formula & space group & case & functional & remark & magnetocrystalline anisotropy (positive for an easy axis) [meV/atom] & magnetocrystalline anisotropy per volume (positive for an easy axis) [MJ/m³] & orbital moment of the most magnetic element [μB] & energy relative to the unstrained cell [meV/atom] & mean in-plane stress, positive in tension [GPa] \\
\hline
Hf2MnCo3 & R-3m & ε_biax = -1.5% in the (0001) plane, all other strains zero & DFT-LDA & doubtful & -0.149 & -1.923 & -0.008 & 8.973 & -7.848 \\